Researchers measured TiAs (β, NiAs type, P63/mmc, Z = 2) and found that its cell volume V is 70.57 Å³, or 17.64 Å³ per atom.